Calculated properties

We ran r2SCAN+rVV10 on URb2Sb2Se6 (space group C2/m) and found that its E_hull is 14 meV per atom, its atomisation energy per atom is 3.68 eV atom⁻¹, its crystal density is 5.15 g/cc and its ΔE_f with SOC is -0.992 eV atom⁻¹. We ran HSE on UTl2Cl6 (space group P2_1/c) and found that its highest U on-site moment magnitude within atom-centered spheres is 1.87 μ_B. We ran HSE06+SOC on holes in sodium zinc orthosilicate (space group Pc) (remark: The holes are so heavy that they may hop rather than move in bands, which the calculation assumes) and found that its Seebeck coefficient S at T = 300 K and doping concentration 1e+18 cm⁻³ is 745 uV/K, its Seebeck coefficient S at T = 300 K and doping concentration 1e+19 cm⁻³ is 547 uV/K, its Seebeck coefficient S at T = 300 K and doping concentration 1e+20 cm⁻³ is 350 uV/K and its Seebeck coefficient S at T = 300 K and doping concentration 1e+21 cm⁻³ is 163 uV/K. When Li2Sr8O(O2)8 (space group I4/mmm) is calculated with PBEsol, on the structure from r2SCAN, of the electrons alone, at long wavelengths, the n (PBEsol) is 1.832 and the Δn (PBEsol) is 0.076. We ran r²SCAN on rock-salt holmium(III) nitride (calculated at 300 K) and found that its phonon frequency below which 50% of the heat is carried is 116 cm^-1 and its phonon frequency below which 90% of the heat is carried is 326 cm^-1. We ran r2SCAN+rVV10 and r2SCAN on As2TeSe2 (space group R3m) and found that its maximum e_33 over all directions is 9.46 C/m², its magnitude of the piezoelectric charge constant under hydrostatic pressure is 16.5 pC/N, its effective g_33 along the optimum direction is 102 mV m/N, its maximum thickness-mode electromechanical coupling coefficient k_t² is 9.5 % and its highest e_31,f under substrate clamping is 13.8 C/m². When hexachlorobenzene (perchlorobenzene) is calculated with TPSSh, the computed lowest direct band-gap energy E_dir is 4.170 eV. When Al_Hf in orthorhombic-I hafnium(IV) oxide is calculated with r2SCAN with HSE06 band edges, the full width at half maximum of the emission band at 300 K for electron capture at charge 0 is 0.62 eV. When a neutral Li interstitial in Sr4P2ClBr (space group P2/m) (32-atom cell, from the pure elements) is calculated with LDA (remark: doubtful: it includes the strain energy of another functional's geometry), the defect formation energy is 0.6 eV. When Vac_O[0] in indium orthovanadate-I (in the oxygen-rich limit) is calculated with r²SCAN, the defect formation energy is 4.2 eV. We ran HSE on ScBiS3 (space group Pnma) and found that its computed smallest direct band-gap energy E_g,dir is 2.29 eV. We ran GGA-PBEsol on the (010) Ga2CaSr surface (space group Amm2) (film 6.2 angstroms in thickness) and found that its mean density of states in a window of roughly ±0.2 eV centred on E_F is 0.493 states/eV per atom. When CrNi3 (space group P4/mmm) is calculated with r²SCAN, the mean atomic volume is 11 Å^3/atom. When Mo2TiSe4S2 (space group P3m1) is calculated with r2SCAN+SOC (remark: The undoped crystal's own electrons and holes change the coefficient by 10 μV/K or more up to 10²⁰ per cm³ at 300 K, up to 10²⁰ at 600 K and up to 10²¹ at 900 K, and the second set's often at heavier doping and lower temperature too. Those values, of which some even have their sign reversed, hang on the overlap, and on giving electrons and holes the same relaxation time. r2SCAN can close a real gap. HSE06 gives these bands a gap of 0.05 eV), the intrinsic σ/τ at 300 K is 8.8 ×10¹⁸ per Ω m s, the intrinsic σ/τ at 600 K is 12 ×10¹⁸ per Ω m s and the intrinsic σ/τ at 900 K is 17 ×10¹⁸ per Ω m s. We ran GGA-PBE on scheelite lutetium lithium fluoride and found that its shear modulus (isotropic average) is 34.1 GPa, its E (polycrystalline average) is 89.9 GPa, its Poisson's ratio (polycrystalline average) is 0.317, its second-order elastic constant C11 is 125 GPa, its second-order elastic constant C12 is 50.5 GPa and its second-order elastic constant C13 is 58.3 GPa. When Sr2SnSbAs (space group P21/m) is calculated with r2SCAN+rVV10, the ratio of bulk to shear moduli (K/G) is 2.36, the speed of longitudinal sound waves is 3.36 km/s, the transverse sound velocity is 1.75 km/s, the Debye velocity is 1.96 km/s, the Debye temp. is 180 K and the minimum lattice thermal conductivity κ_min is 0.36 W/m·K.